Simulation summary

vdW-DF2 gives YTaN2O [Ima2] a unit cell volume of 265.3 Å³ and a number of formula units Z of 4. DFT (r2SCAN) gives CoCu3Al2 [Cmmm] a unit cell volume of 144.3 Å³ and a number of atoms in the cell of 12. DFT (PBEsol) gives Nb2W2Mo3 [C2/m] a unit cell volume (14 atoms) of 223.7 Å³. DFT (r2SCAN) predicts that Sc6Mg2CN [Fm-3m] has a unit cell volume of 759.2 Å³ and a number of formula units Z of 4. vdW-DF3-opt2 predicts that Nb3Se5Cl7 [P21/m] has a unit cell volume of 731.7 Å³, a number of formula units Z of 2 and a volume per atom of 24.39 Å³. DFT (PBEsol) predicts that CuAlGaS3Br [Cm] has a unit cell volume (Z = 2) of 294.7 Å³. vdW-DF2 predicts that PbZnSeTe [P2/m] has a unit cell volume of 245.9 Å³ and a number of atoms in the cell of 8. DFT (PBE) predicts that monoclinic Ag2CO3 has a unit cell volume (12 atoms) of 163.7 Å³. r²SCAN-L gives Sc2SnTe4 [Cmmm] a unit cell volume of 417.5 Å³ and a number of formula units Z of 2. r²SCAN+rVV10 gives LuAl3C3 [P63/mmc] a unit cell volume of 168.6 Å³ and a number of formula units Z of 2. r²SCAN+rVV10 gives FePdSnGeS4 [P21] a unit cell volume of 1121 Å³, a number of formula units Z of 8 and a volume per atom of 17.51 Å³. MACE-MPA-0 (machine-learned potential) gives ordered Mg0.8Zn0.2O [I4/mmm] a unit cell volume (20 atoms) of 195.3 Å³. PET-OMat-S (machine-learned potential) predicts that Y2ZrTaAs2 [Immm] has a unit cell volume of 256.5 Å³ and a number of atoms in the cell of 12. AM05 predicts that In2GeSiO7 [Cm] has a unit cell volume (22 atoms) of 276.0 Å³. DFT (PBEsol) gives CuInSiTe3Se [P1] a unit cell volume of 195.4 Å³ and a number of formula units Z of 1. DFT (r2SCAN) predicts that Zr2NiAl8 [P4/mmm] has a unit cell volume (11 atoms) of 180.8 Å³ and a volume per atom of 16.44 Å³.